At the r2SCAN level, CoMg₂ [Fddd, No. 70] shows an electric field gradient (EFG) V_zz at cobalt nuclei of 3.01 ×10²¹ V/m², an electric field gradient asymmetry η at the cobalt nucleus of 0.17, a Co quadrupolar coupling constant C_Q (absolute value) of 30.5 MHz and a max. NQR freq. (Co) of 6.52 MHz.
According to r2SCAN, MgAu12Zn6 [R-3] has an electric field gradient (EFG) V_zz at magnesium nuclei of 0.11 ×10²¹ V/m², an electric field gradient asymmetry η at the magnesium nucleus of 0.00, a Mg quadrupolar coupling constant C_Q (absolute value) of 0.509 MHz, a max. NQR freq. (Mg) of 0.153 MHz, an electric field gradient (EFG) V_zz at zinc nuclei of -1.73 ×10²¹ V/m² and an electric field gradient asymmetry η at the zinc nucleus of 0.67.
According to r2SCAN, Zr2Au3Ga [Fmmm] has an electric field gradient (EFG) V_zz at gallium nuclei of 9.47 ×10²¹ V/m², an electric field gradient asymmetry η at the gallium nucleus of 0.13, a Ga quadrupolar coupling constant C_Q (absolute value) of 39.2 MHz and a max. NQR freq. (Ga) of 19.6 MHz.
According to r²SCAN+rVV10, SnCs₂I₃Cl [Immm, No. 71] has an electric field gradient (EFG) V_zz at cesium nuclei of -1.27 ×10²¹ V/m², an electric field gradient asymmetry η at the cesium nucleus of 0.33, a Cs quadrupolar coupling constant C_Q (absolute value) of 0.106 MHz, a max. NQR freq. (Cs) of 0.022 MHz, an electric field gradient (EFG) V_zz at tin nuclei of 4.06 ×10²¹ V/m² and an electric field gradient asymmetry η at the tin nucleus of 0.81.
According to r2SCAN, Rh₆Ti₂B [Fm-3m, No. 225] has an electric field gradient (EFG) V_zz at titanium nuclei of 0.00 ×10²¹ V/m², an electric field gradient (EFG) V_zz at rhodium nuclei of -3.06 ×10²¹ V/m², an electric field gradient asymmetry η at the rhodium nucleus of 0.00 and an electric field gradient (EFG) V_zz at boron nuclei of 0.00 ×10²¹ V/m².
At the r²SCAN+rVV10 level, La₃Ba₅Te₈ [R-3m, No. 166] shows an electric field gradient (EFG) V_zz at lanthanum nuclei of 0.72 ×10²¹ V/m², an electric field gradient asymmetry η at the lanthanum nucleus of 0.61, a La quadrupolar coupling constant C_Q (absolute value) of 3.60 MHz and a max. NQR freq. (La) of 0.741 MHz.
At the r2SCAN level, RhCa₄N [C2/c, No. 15] shows an electric field gradient (EFG) V_zz at rhodium nuclei of 4.87 ×10²¹ V/m², an electric field gradient asymmetry η at the rhodium nucleus of 0.10, an electric field gradient (EFG) V_zz at nitrogen nuclei of -0.82 ×10²¹ V/m², an electric field gradient asymmetry η at the nitrogen nucleus of 0.93, a N quadrupolar coupling constant C_Q (absolute value) of 0.404 MHz and a max. NQR freq. (N) of 0.397 MHz.
At the r2SCAN level, Mg₂BN₂Cl [Pbca, No. 61] shows an electric field gradient (EFG) V_zz at boron nuclei of -3.95 ×10²¹ V/m², an electric field gradient asymmetry η at the boron nucleus of 0.03, a B quadrupolar coupling constant C_Q (absolute value) of 3.88 MHz, a max. NQR freq. (B) of 1.94 MHz, an electric field gradient (EFG) V_zz at chlorine nuclei of -2.64 ×10²¹ V/m² and an electric field gradient asymmetry η at the chlorine nucleus of 0.88.
At the r²SCAN+U level, Np₄Na₃O₁₂ [R-3, No. 148] shows an electric field gradient (EFG) V_zz at sodium nuclei of 1.92 ×10²¹ V/m², an electric field gradient asymmetry η at the sodium nucleus of 0.40, a Na quadrupolar coupling constant C_Q (absolute value) of 4.84 MHz and a max. NQR freq. (Na) of 2.48 MHz.
At the r2SCAN level, Sc4ZnSnO [Cmcm] shows an electric field gradient (EFG) V_zz at oxygen nuclei of 3.23 ×10²¹ V/m², an electric field gradient asymmetry η at the oxygen nucleus of 0.01, an O quadrupolar coupling constant C_Q (absolute value) of 2.00 MHz and a max. NQR freq. (O) of 0.600 MHz.
At the r2SCAN level, Pt₇TiSi₂ [I4/mmm, No. 139] shows an electric field gradient (EFG) V_zz at titanium nuclei of -0.37 ×10²¹ V/m², an electric field gradient asymmetry η at the titanium nucleus of 0.00, a Ti quadrupolar coupling constant C_Q (absolute value) of 2.24 MHz, a max. NQR freq. (Ti) of 0.480 MHz and an electric field gradient asymmetry η at the silicon nucleus of 0.00.
According to r2SCAN, ZnIr₉Ti₂ [P4/mmm, No. 123] has an electric field gradient (EFG) V_zz at titanium nuclei of -0.21 ×10²¹ V/m², an electric field gradient asymmetry η at the titanium nucleus of 0.00, a Ti quadrupolar coupling constant C_Q (absolute value) of 1.26 MHz, a max. NQR freq. (Ti) of 0.270 MHz, an electric field gradient (EFG) V_zz at zinc nuclei of 1.55 ×10²¹ V/m² and an electric field gradient asymmetry η at the zinc nucleus of 0.00.
At the r2SCAN level, CuPt₆Co₅ [Cmmm, No. 65] shows an electric field gradient (EFG) V_zz at copper nuclei of -1.46 ×10²¹ V/m², a Cu quadrupolar coupling constant C_Q (absolute value) of 7.77 MHz and a max. NQR freq. (Cu) of 3.89 MHz.
At the r2SCAN level, PtRh₂V [Ama2, No. 40] shows an electric field gradient (EFG) V_zz at vanadium nuclei of -1.65 ×10²¹ V/m², an electric field gradient asymmetry η at the vanadium nucleus of 0.17, a V quadrupolar coupling constant C_Q (absolute value) of 2.07 MHz and a max. NQR freq. (V) of 0.443 MHz.
At the r2SCAN level, Au₄Mg₂ScY [R-3m, No. 166] shows an electric field gradient (EFG) V_zz at magnesium nuclei of 0.45 ×10²¹ V/m², an electric field gradient asymmetry η at the magnesium nucleus of 0.00, a Mg quadrupolar coupling constant C_Q (absolute value) of 2.15 MHz and a max. NQR freq. (Mg) of 0.646 MHz.
According to r2SCAN, PdAu2Bi2 [C2/m] has an electric field gradient (EFG) V_zz at palladium nuclei of -3.30 ×10²¹ V/m², an electric field gradient asymmetry η at the palladium nucleus of 0.08, a Pd quadrupolar coupling constant C_Q (absolute value) of 52.6 MHz and a max. NQR freq. (Pd) of 15.8 MHz.